crystal	space group	functional	isochoric specific heat at 298 K [J/(g K)]
orthorhombic Be$_2$K$_2$O$_{11}$Si$_3$Zn$_2$	Imma	DFT (r2SCAN)	0.684
tetragonal ordered Mg$_{0.8}$Cd$_{0.2}$S	I$\bar{4}$m2	DFT (r2SCAN)	0.597
orthorhombic Cs$_2$MnO$_4$	Pnma	r2SCAN+U	0.365
tetragonal InMoO$_6$Sb	P4$_2$nm	DFT (r2SCAN)	0.395
tetragonal BrCl$_5$Cs$_2$Mo	I4mm	r2SCAN+U+rVV10	0.345
Li3Al(BO3)2	P-1	DFT (r2SCAN)	1.10
orthorhombic Ca$_3$InN$_3$	Cmcm	DFT (r2SCAN)	0.531
orthorhombic CdLi$_2$S$_4$Si	Pmn2$_1$	DFT (r2SCAN)	0.599